[r2SCAN+U] Ba2YMnO6 [Fm-3m]: site moments (Mn) = 2.55 μB, site moments (O) = 0.17 μB
[DFT-r2SCAN] ZrFe4As2 [P42/mnm]: plasma frequency = 2.71 eV, rms Fermi velocity = 2.59 ×10⁵ m/s, resistivity times mean free path = 20.1 ×10⁻¹⁶ Ω m², lowest plasma frequency = 2.50 eV, highest plasma frequency = 3.10 eV, resistivity times mean free path along best axis = 16.2 ×10⁻¹⁶ Ω m²
[DFT-r2SCAN] Sr2AlTaO6 [P4/mmm]: bulk modulus = 186 GPa
[r2SCAN+rVV10] a-HfTaSiNbOx (Hf:Ta:Si:Nb = 37:30:27:6) (remark: a learned potential made the glass): density = 6.571 g/cm³, Young's modulus = 95.317 GPa, mean coordination of the cations = 5.289, mean bond length = 1.943 Å, formation energy = -3.213 eV/atom
[DFT-r2SCAN] Zr2Hf3Ir [R-3m]: density of states within about 0.2 eV of the Fermi level = 0.975 states/eV per atom, Drude plasma energy (mean over directions) = 3.509 eV, Drude plasma energy (in the basal plane) = 3.229 eV, Drude plasma energy (along c) = 4.011 eV, resistivity times mean free path, ρλ (mean over directions) = 14.28 10⁻¹⁶ Ω m², resistivity times mean free path, ρλ (in the basal plane) = 15.97 10⁻¹⁶ Ω m²
[r2SCAN+rVV10] Sb2Se [Cmm2]: formation energy = -0.07 eV/atom
[r2SCAN with HSE06 band edges] BaGe4O9 [P321], carbon at the oxygen position (C_O), 6g position, fractional coordinates 0.25, 0.51, 0.33, growth environment where the defect forms most readily (remark: further charges may be stable; The perfect crystal gains by a distortion that a defect or a carrier set off in another calculation, so it is probably unstable at 0 K, and these numbers are for the undistorted form): formation energy with Fermi level at valence band top (charge 0) = 3.84 eV, formation energy with Fermi level at valence band top (charge -1) = 7.86 eV
[DFT-r2SCAN] HfTi2 [P-62m]: field gradient Vzz (Hf) = 12.3 ×10²¹ V/m², field gradient's asymmetry (Hf) = 0.00, quadrupole coupling size (Hf) = 1000 MHz, highest NQR line (Hf) = 214 MHz
[DFT-r2SCAN] Ba2AgGa [P21/m]: plasma frequency = 1.22 eV, rms Fermi velocity = 2.58 ×10⁵ m/s, resistivity times mean free path = 95.8 ×10⁻¹⁶ Ω m², lowest plasma frequency = 0.76 eV, highest plasma frequency = 1.68 eV, resistivity times mean free path along best axis = 55.9 ×10⁻¹⁶ Ω m²
[MACE-MPA-0 (machine-learned potential)] In5BP4Sb2 [Cm]: lowest optical phonon at the zone centre (negative if imaginary) = -114.5 cm⁻¹
[DFT-HSE06] NbVAu [Cmmm]: bulk modulus = 192 GPa
[r2SCAN+rVV10] amorphous titanium zirconium silicon oxide (Zr/(Ti+Zr+Si) = 0.36, Si/(Ti+Zr+Si) = 0.14) (remark: a learned potential made the glass): harmonic heat capacity (500 K) = 0.702 J/(g K), harmonic heat capacity (600 K) = 0.730 J/(g K)